Simulation summary

formula & space group & functional & remark & magnetic moment per formula unit [μB] \\
\hline
monoclinic In₂Mg₂SrN₄ & Cm, monoclinic & r²SCAN & - & 0.00 \\
monoclinic Y₄Te₂SeS₄ & C2/m, monoclinic & r2SCAN+rVV10 & - & 0.00 \\
Hf2TeBr2 & P63/mmc & r²SCAN & - & 0.00 \\
LiGaGe2N4 & I-4 & r²SCAN & - & 0.00 \\
orthorhombic BeB₂C₂ & Pnnm, orthorhombic & r²SCAN & - & 0.00 \\
tetragonal BeFe₂Hf & I4/mmm, tetragonal & r²SCAN & - & 0.00 \\
trigonal V₂CH₂ & P-3m1, trigonal & PBEsol & - & 0.00 \\
rhombohedral VKSe₂ & R3m, rhombohedral & vdW-DF2 & another spin order may be lower & 2.0 \\
tetragonal TiFeSbO₆ & P4₂nm, tetragonal & r²SCAN & - & 0.00 \\
Ca3Si2O6(OH)2·2H2O & Cc & r²SCAN & - & 0.00 \\
monoclinic Sn₄GaInK₂ & Cc, monoclinic & r²SCAN & - & 0.00 \\
B2 ZrCu & - & r2SCAN+rVV10 & - & 0.00 \\
trigonal Be₂Cu & P-3m1, trigonal & r²SCAN & - & 0.00 \\
MnPS3 & C2/m & r²SCAN & - & 0.00 \\
SrLaBi2S4F2 & P4mm & r²SCAN & - & 0.00 \\
monoclinic ZrMg₃Li₂O₆ & C2/m, monoclinic & HSE06 & - & 0.00 \\
orthorhombic In₃Pt₃NdLi₂ & Amm2, orthorhombic & r²SCAN & 4f moments left out & 0.00 \\
tetragonal CuPtCo₂ & P4mm, tetragonal & r²SCAN & another spin order may be lower & 4.08 \\
Ba2NiSbO6 & Fm-3m & r2SCAN+U & - & 1.0 \\
double perovskite NbScBa₂O₆ & - & r²SCAN & - & 0.00 \\
tetragonal GaPtMn₂ & P4/mmm, tetragonal & r²SCAN & - & 0.00 \\
tetragonal TiSc₄N₄ & I4/m, tetragonal & r²SCAN & - & 0.00 \\
rhombohedral LuOBr (lutetium oxybromide) & R-3m, rhombohedral & r2SCAN+rVV10 & - & 0.00 \\
tetragonal Ca₃SiO₅ (tricalcium silicate) & P4/nmm, tetragonal & r²SCAN & - & 0.00 \\
tetragonal NbOF₃ (niobium oxytrifluoride) & I4, tetragonal & r²SCAN & - & 0.00 \\
monoclinic IrCo₃Se₈ & C2/m, monoclinic & r2SCAN+rVV10 & - & 0.00 \\
rhombohedral GaVO₃ & R-3, rhombohedral & r²SCAN & other calculations of this phase find no net moment & 2.0 \\
Cu2MgSiS4 & Pmn21 & r²SCAN & - & 0.00 \\
orthorhombic AlBiBa₂Te₂Se₃ & Pnma, orthorhombic & r²SCAN & - & 0.00 \\
trigonal Sb₄PTe₇ & P-3m1, trigonal & rev-vdW-DF2 & - & 0.00 \\
rhombohedral AlB₃ & R-3m, rhombohedral & r²SCAN & - & 0.00 \\
rhombohedral ZnCoTe₂ & R3m, rhombohedral & PBEsol & another spin order may be lower & 1.53 \\